| Crystal | Space group | System | Functional | Result |
|---|---|---|---|---|
| HfNbMo2N4 | P3m1 | - | DFT-PBEsol | density of states within about 0.4 eV of the Fermi level 0.484 states/eV per atom |
| AgMn2InTe4 | I-42m | - | DFT (LDA) | largest spin moment on one atom 4.593 μB |
| GeAs2O7 | P-1 | conduction electrons | HSE06 with spin–orbit coupling | highest power factor over relaxation time (300 K) 2.7 ×10¹⁰ W/(m K² s); highest power factor over relaxation time (600 K) 7.6 ×10¹⁰ W/(m K² s); highest power factor over relaxation time (900 K) 14 ×10¹⁰ W/(m K² s) |
| CaIn2P2 | P6_3/mmc | - | DFT (r2SCAN) | vibrational free energy (50 K) 33 meV/atom; vibrational free energy (100 K) 29 meV/atom; vibrational free energy (200 K) 11 meV/atom; vibrational free energy (298 K) -19 meV/atom; vibrational free energy (600 K) -150 meV/atom; vibrational free energy (1000 K) -384 meV/atom |